PBE+D3(BJ) predicts that Sb2S [No. 129] has a cell volume V (Z = 2) of 140.9 Å³ and a volume per atom of 23.48 Å³.

DFT (r2SCAN) gives AgGe2As3 [Cc] a unit-cell volume of 573.3 Å³ and a number of atoms in the cell of 24.

PET-OMAD-S+D3(BJ) (machine-learned potential) gives CdTe [No. 160] a cell volume (hexagonal axes, Z = 12) of 791.0 Å³ and a volume per atom of 32.96 Å³.

hybrid DFT (HSE06) gives MoNi2Ru [P4/mmm] a conventional cell volume (Z = 1) of 49.31 Å³.

hybrid DFT (HSE06) predicts that Os4Pd5 [I4/mmm] has a volume of the conventional unit cell (18 atoms) of 258.7 Å³.

BLYP gives V2CAs [No. 194] a cell volume V (Z = 2) of 99.84 Å³.

DFT (r2SCAN) gives RbLi2LaF6 [No. 123] a unit cell volume of 120.6 Å³ and a number of formula units Z of 1.

PET-OMat-S (machine-learned potential) predicts that Lu2ZnNi2 [No. 71] has a cell volume (Z = 2) of 175.0 Å³.